Q: What does DFT-r2SCAN give for ScMn4Al8 (I4/mmm)?
A: The magnetic moment per formula unit is 11.86 μB.

Q: What does r²SCAN+rVV10 give for HfVS3Se (Pm) (remark: another spin order may be lower)?
A: The magnetic moment per formula unit is 1.04 μB.

Task: estimate the r²SCAN+rVV10 result for 2H-NbTe2 (remark: the magnetic order is undecided).
Answer: magnetic moment per formula unit 0.00 μB

Task: estimate the DFT-r2SCAN result for AuGaAl (P4/nmm).
Answer: magnetic moment per formula unit 0.00 μB

Q: What does DFT-r2SCAN give for Ni3PtN (Pm-3m)?
A: The magnetic moment per formula unit is 1.56 μB.

Q: What does DFT-PBE give for LiYSn (P63mc)?
A: The magnetic moment per formula unit is 0.00 μB.

Q: What does r²SCAN+rVV10 give for CsCuC2 (P4_2/mmc)?
A: The magnetic moment per formula unit is 0.00 μB.

Task: estimate the HSE12 result for CoFe3PdNi (Pm) (remark: another spin order may be lower).
Answer: magnetic moment per formula unit 12.42 μB

Q: What does DFT-PBEsol give for L12 Ni3In?
A: The magnetic moment per formula unit is 0.68 μB.

Q: What does optPBE-vdW give for TaCo6Al (P4/mmm) (remark: another spin order may be lower)?
A: The magnetic moment per formula unit is 1.56 μB.

Q: What does AM05 give for ZnCr2Se4 (Fd-3m)?
A: The magnetic moment per formula unit is 6.00 μB.

Task: estimate the r²SCAN+rVV10 result for CdZnTe2 (I-42d).
Answer: magnetic moment per formula unit 0.00 μB

Task: estimate the DFT-r2SCAN result for Ba2Cd2(PO4)2(TeO3) (P2_1/c).
Answer: magnetic moment per formula unit 0.00 μB

Task: estimate the DFT-PBEsol result for ZrV (Pm-3m) (remark: other calculations of this phase find no net moment).
Answer: magnetic moment per formula unit 1.93 μB

Task: estimate the r²SCAN+rVV10 result for RbClF2 (I4/mcm).
Answer: magnetic moment per formula unit 0.00 μB

Q: What does DFT-HSE06 give for Co3Al (P4/mmm)?
A: The magnetic moment per formula unit is 5.34 μB.